Calculated properties

According to r²SCAN with spin–orbit coupling, CaBi2O5 (Cmcm) (remark: The undoped crystal's own electrons and holes change the coefficient by 10 μV/K or more up to 10²¹ per cm³ at 300 K, up to 10²¹ at 600 K and up to 10²¹ at 900 K, and the second set's often at heavier doping and lower temperature too. Those values, of which some even have their sign reversed, hang on the overlap, and on giving electrons and holes the same relaxation time. r2SCAN can close a real gap. HSE06 gives these bands no gap) has an undoped conductivity σ along lattice vector c divided by scattering time τ at room temperature of 87 ×10¹⁸ per Ω m s, an undoped conductivity σ along lattice vector c divided by scattering time τ at 600 K of 82 ×10¹⁸ per Ω m s and an undoped conductivity σ along lattice vector c divided by scattering time τ at 900 K of 77 ×10¹⁸ per Ω m s.
At the r²SCAN with spin–orbit coupling level, Ag2HgSnSe3S (Cm) (remark: The undoped crystal's own electrons and holes change the coefficient by 10 μV/K or more up to 10¹⁸ per cm³ at 300 K, up to 10¹⁹ at 600 K and up to 10²⁰ at 900 K, and the second set's often at heavier doping and lower temperature too. Those values, of which some even have their sign reversed, hang on the gap, and on giving electrons and holes the same relaxation time. r2SCAN usually makes a gap too narrow. HSE06 gives these bands a gap of 0.57 eV) shows a relaxation-time-normalized electrical conductivity of the undoped crystal at room temperature of 0.11 ×10¹⁸ per Ω m s, a relaxation-time-normalized electrical conductivity of the undoped crystal at 600 K of 0.89 ×10¹⁸ per Ω m s and a relaxation-time-normalized electrical conductivity of the undoped crystal at 900 K of 2.2 ×10¹⁸ per Ω m s.
At the r²SCAN with spin–orbit coupling level, chalcopyrite BeGeP2 (remark: The undoped crystal's own electrons and holes change the coefficient by 10 μV/K or more up to 10¹⁸ per cm³ at 900 K, and the second set's often at heavier doping and lower temperature too. Those values hang on the gap, and on giving electrons and holes the same relaxation time. r2SCAN usually makes a gap too narrow. HSE06 gives these bands a gap of 1.58 eV) shows an undoped conductivity σ along lattice vector a divided by scattering time τ at 600 K of 0.00014 ×10¹⁸ per Ω m s, an undoped conductivity σ along lattice vector a divided by scattering time τ at 900 K of 0.011 ×10¹⁸ per Ω m s, an undoped conductivity σ along lattice vector c divided by scattering time τ at 600 K of 0.00010 ×10¹⁸ per Ω m s and an undoped conductivity σ along lattice vector c divided by scattering time τ at 900 K of 0.0079 ×10¹⁸ per Ω m s.
According to r²SCAN with spin–orbit coupling, ZnGaAsS (R3m) has an undoped conductivity σ along lattice vector a divided by scattering time τ at 900 K of 0.00066 ×10¹⁸ per Ω m s and an undoped conductivity σ along lattice vector c divided by scattering time τ at 900 K of 0.00049 ×10¹⁸ per Ω m s.
According to r²SCAN with spin–orbit coupling, CaBi2PdO6 (R3) (remark: The undoped crystal's own electrons and holes change the coefficient by 10 μV/K or more up to 10¹⁸ per cm³ at 900 K, and the second set's often at heavier doping and lower temperature too. Those values hang on the gap, and on giving electrons and holes the same relaxation time. r2SCAN usually makes a gap too narrow. HSE06 gives these bands a gap of 2.23 eV) has an undoped conductivity σ along lattice vector a divided by scattering time τ at 600 K of 3e-05 ×10¹⁸ per Ω m s, an undoped conductivity σ along lattice vector a divided by scattering time τ at 900 K of 0.0037 ×10¹⁸ per Ω m s, an undoped conductivity σ along lattice vector c divided by scattering time τ at 600 K of 3e-05 ×10¹⁸ per Ω m s and an undoped conductivity σ along lattice vector c divided by scattering time τ at 900 K of 0.0035 ×10¹⁸ per Ω m s.
According to HSE06 with spin–orbit coupling, BaCuAs (P-6m2) has a relaxation-time-normalized electrical conductivity of the undoped crystal at 600 K of 0.077 ×10¹⁸ per Ω m s and a relaxation-time-normalized electrical conductivity of the undoped crystal at 900 K of 0.79 ×10¹⁸ per Ω m s.
At the r²SCAN with spin–orbit coupling level, CuInHfS4 (Imma) (remark: The undoped crystal's own electrons and holes change the coefficient by 10 μV/K or more up to 10¹⁸ per cm³ at 600 K and up to 10¹⁹ at 900 K, and the second set's often at heavier doping and lower temperature too. Those values, of which some even have their sign reversed, hang on the gap, and on giving electrons and holes the same relaxation time. r2SCAN usually makes a gap too narrow. HSE06 gives these bands a gap of 1.29 eV) shows an undoped conductivity σ along lattice vector a divided by scattering time τ at room temperature of 4.5e-05 ×10¹⁸ per Ω m s, an undoped conductivity σ along lattice vector a divided by scattering time τ at 600 K of 0.029 ×10¹⁸ per Ω m s, an undoped conductivity σ along lattice vector a divided by scattering time τ at 900 K of 0.35 ×10¹⁸ per Ω m s, an undoped electrical conductivity over relaxation time along the b axis at room temperature of 4.6e-05 ×10¹⁸ per Ω m s, an undoped electrical conductivity over relaxation time along the b axis at 600 K of 0.033 ×10¹⁸ per Ω m s and an undoped electrical conductivity over relaxation time along the b axis at 900 K of 0.37 ×10¹⁸ per Ω m s.
According to r²SCAN with spin–orbit coupling, ordered Ba1.5Sr0.5NF (Cm) (remark: The undoped crystal's own electrons and holes change the coefficient by 10 μV/K or more up to 10¹⁸ per cm³ at 900 K, and the second set's often at heavier doping and lower temperature too. Those values hang on the gap, and on giving electrons and holes the same relaxation time. r2SCAN usually makes a gap too narrow. HSE06 gives these bands a gap of 2.14 eV; The holes are so heavy that they may hop rather than move in bands, which the calculation assumes) has a largest principal value of the undoped σ/τ tensor at 900 K of 0.0047 ×10¹⁸ per Ω m s, an undoped σ/τ along the second-best conducting axis at 900 K of 0.0043 ×10¹⁸ per Ω m s and a relaxation-time-normalized conductivity at 900 K (undoped, third-highest principal value) of 0.0039 ×10¹⁸ per Ω m s.